Simulation summary

compound & symmetry & functional & result & experiment \\
\hline
Mg4In5Al & P4/m & DFT (r2SCAN) & energy above hull (E$_{hull}$) 47 meV/atom; cohesive energy per atom 2.31 eV/atom; total DOS at the Fermi energy 0.38 per eV per atom; unenhanced Sommerfeld coefficient γ 8.9 mJ/(mol K²); theoretical density 5.15 g/cm³ & - \\
Hf3Ru2Pd & P4/mmm & DFT (r2SCAN) & energy above hull (E$_{hull}$) 46 meV/atom; cohesive energy per atom 6.72 eV/atom; total DOS at the Fermi energy 0.61 per eV per atom; unenhanced Sommerfeld coefficient γ 8.64 mJ/(mol K²); theoretical density 13.5 g/cm³; formation energy E$_{f}$ calculated with spin–orbit coupling (SOC) -0.765 eV/atom & - \\
NaTl$_{2}$Rh$_{3}$O$_{8}$ & R3m, #160 & DFT (r2SCAN) & energy above hull (E$_{hull}$) 44 meV/atom; cohesive energy per atom 4.15 eV/atom; total DOS at the Fermi energy 0.09 per eV per atom; unenhanced Sommerfeld coefficient γ 2.9 mJ/(mol K²); theoretical density 7.80 g/cm³; formation energy E$_{f}$ calculated with spin–orbit coupling (SOC) -0.980 eV/atom & - \\
Cs$_{3}$LiPu$_{2}$Br$_{9}$ & P$\bar{3}$m1, #164 & r2SCAN+U & energy above hull (E$_{hull}$) 0.0 meV/atom; total DOS at the Fermi energy 0.44 per eV per atom; unenhanced Sommerfeld coefficient γ 15.5 mJ/(mol K²); theoretical density 4.76 g/cm³; density of states at the Fermi level with spin-orbit coupling 0.45 per eV per atom & - \\
Nb$_{2}$WSe$_{4}$S$_{2}$ & R3m, #160 & r2SCAN+rVV10 & energy above hull (E$_{hull}$) 57 meV/atom; cohesive energy per atom 5.24 eV/atom; total DOS at the Fermi energy 0.08 per eV per atom; unenhanced Sommerfeld coefficient γ 1.71 mJ/(mol K²); theoretical density 6.64 g/cm³; formation energy E$_{f}$ calculated with spin–orbit coupling (SOC) -0.912 eV/atom & - \\
Zr4MnBi2 & I4/mcm & DFT (r2SCAN) & energy above hull (E$_{hull}$) 0.0 meV/atom; cohesive energy per atom 4.77 eV/atom; total DOS at the Fermi energy 0.41 per eV per atom; unenhanced Sommerfeld coefficient γ 6.86 mJ/(mol K²); theoretical density 8.32 g/cm³; formation energy E$_{f}$ calculated with spin–orbit coupling (SOC) -0.385 eV/atom & - \\
Ag$_{4}$Zn$_{2}$Ga & Cmmm, #65 & DFT (r2SCAN) & energy above hull (E$_{hull}$) 69 meV/atom; cohesive energy per atom 2.44 eV/atom; total DOS at the Fermi energy 0.30 per eV per atom; unenhanced Sommerfeld coefficient γ 4.97 mJ/(mol K²); theoretical density 8.80 g/cm³ & - \\
IrGaAl2 & Cmcm & DFT (r2SCAN) & energy above hull (E$_{hull}$) 117 meV/atom; cohesive energy per atom 4.83 eV/atom; total DOS at the Fermi energy 0.30 per eV per atom; unenhanced Sommerfeld coefficient γ 2.84 mJ/(mol K²); theoretical density 8.15 g/cm³; formation energy E$_{f}$ calculated with spin–orbit coupling (SOC) -0.534 eV/atom & - \\
CaY$_{5}$Sb$_{6}$ & C2/m, #12 & r2SCAN+rVV10 & energy above hull (E$_{hull}$) 22 meV/atom; cohesive energy per atom 4.72 eV/atom; total DOS at the Fermi energy 0.21 per eV per atom; unenhanced Sommerfeld coefficient γ 6.0 mJ/(mol K²); theoretical density 5.62 g/cm³; formation energy E$_{f}$ calculated with spin–orbit coupling (SOC) -1.336 eV/atom & - \\
BaZnSb$_{2}$ & Pnma, #62 & r2SCAN+rVV10 & energy above hull (E$_{hull}$) 0.0 meV/atom; cohesive energy per atom 3.13 eV/atom; total DOS at the Fermi energy 0.07 per eV per atom; unenhanced Sommerfeld coefficient γ 0.68 mJ/(mol K²); theoretical density 6.17 g/cm³; formation energy E$_{f}$ calculated with spin–orbit coupling (SOC) -0.758 eV/atom & BaZnSb2 (SrZnBi2 type, I4/mmm): density 6.12 g/cm³ (single crystal, X-ray density, X-ray diffraction) \\
CuHg$_{2}$BSe$_{4}$ & I$\bar{4}$, #82 & DFT (r2SCAN) & energy above hull (E$_{hull}$) 38 meV/atom; cohesive energy per atom 2.85 eV/atom; total DOS at the Fermi energy 0.002 per eV per atom; unenhanced Sommerfeld coefficient γ 0.032 mJ/(mol K²); theoretical density 7.32 g/cm³; formation energy E$_{f}$ calculated with spin–orbit coupling (SOC) -0.212 eV/atom & - \\
Mn$_{24}$Fe$_{5}$ & Fmm2, #42 & DFT (r2SCAN) & energy above hull (E$_{hull}$) 120 meV/atom; cohesive energy per atom 3.36 eV/atom; total DOS at the Fermi energy 0.82 per eV per atom; unenhanced Sommerfeld coefficient γ 56.0 mJ/(mol K²); theoretical density 6.69 g/cm³ & - \\